Calculated properties

We ran r2SCAN on the 99Ru Mössbauer spectrum of Ru5Ir7 (Cm) and found that its mean IS (vs. metallic Ru) is -0.10 mm/s.
We ran r2SCAN on the 99Ru Mössbauer spectrum of Ti3Ru4Zn (P4/mmm, no. 123) and found that its mean IS (vs. metallic Ru) is -0.11 mm/s.